Calculated properties

## CdO (Fm-3m)
DFT-r2SCAN results
unit cell volume (8 atoms): 104.2 Å³

## Bi2CN2O2 (P-3m1, #164)
DFT-PBEsol results
cell volume V (7 atoms): 108.3 Å³

## SrSbO3 (R-3, #148)
BEEF-vdW results
cell volume V (hexagonal axes, Z = 6): 447.2 Å³
volume per atom: 14.91 Å³

## MoLiF7 (P2_13, #198)
r2SCAN+U+rVV10 results
cell volume (36 atoms): 450.0 Å³

## Nb4SnB4 (Immm)
DFT-PBE results
unit cell volume: 232.9 Å³
number of formula units Z: 2

## CsH2PO4 (P21/m)
SCAN results
unit cell volume: 229.6 Å³
number of formula units Z: 2

## AlIn7N8 (P-42m, #111)
DFT-PBE results
unit-cell volume: 244.8 Å³
number of formula units Z: 1

## Ga2AlN3 (Imm2, #44)
DFT (LDA) results
unit cell volume (Z = 2): 129.8 Å³
volume per atom: 10.82 Å³

## AlGaSc2N4 (C2/m, #12)
DFT-HSE06 results
unit cell volume: 160.4 Å³
number of formula units Z: 2

## Al2CoSO8 (Cmmm, #65)
SevenNet-l3i5 (machine-learned potential) results
cell volume (24 atoms): 213.3 Å³

## PbF4 (lead tetrafluoride) (I4/mmm, #139)
DFT-r2SCAN results
conventional cell volume (Z = 2): 146.9 Å³

## Nb3Ta3Ti2 (Immm, #71)
SG4 results
conventional cell volume: 278.0 Å³
number of formula units Z: 2
volume per atom: 17.38 Å³

## SnIn2AgCu2 (P-4m2, #115)
DFT-PBEsol results
conventional cell volume (Z = 1): 117.7 Å³

## Be5ZnO6 (Cm)
MACE-MPA-0 (machine-learned potential) results
cell volume: 189.4 Å³
number of formula units Z: 2

## Bi2SrO6 (P-31m, #162)
vdW-DF-cx results
volume of the unit cell: 149.6 Å³
number of formula units Z: 1

## Li4MnOCl4 (P-3m1)
DFT-r2SCAN results
cell volume: 308.2 Å³
number of atoms in the cell: 20

## Ga7As4Sb3 (R3m, #160)
DFT-PBEsol results
volume of the conventional unit cell (hexagonal axes): 1057 Å³
number of formula units Z: 3
volume per atom: 25.17 Å³

## W3NbS5Se3 (Cm, #8)
PBE+D3(BJ) results
volume of the unit cell (24 atoms): 442.7 Å³

## Sc2Cs3Sb3 (P-62m, #189)
DFT-r2SCAN results
unit cell volume (Z = 1): 380.5 Å³

## GaIn4Au3Ba2 (P-4m2, #115)
DFT-r2SCAN results
unit cell volume: 263.7 Å³
number of atoms in the cell: 10
volume per atom: 26.37 Å³

## Si2BON3 (P6_1, #169)
DFT-r2SCAN results
unit cell volume: 415.8 Å³
number of atoms in the cell: 42

## PbZnNi2 (Fm-3m, #225)
PET-OMat-S (machine-learned potential) results
volume of the unit cell: 237.6 Å³
number of formula units Z: 4

## Ca3Sc (P-3)
DFT-r2SCAN results
conventional cell volume (64 atoms): 2451 Å³

## Bi2FeLa6 (P-62m, #189)
PET-OMat-S (machine-learned potential) results
unit cell volume: 283.5 Å³
number of atoms in the cell: 9
volume per atom: 31.50 Å³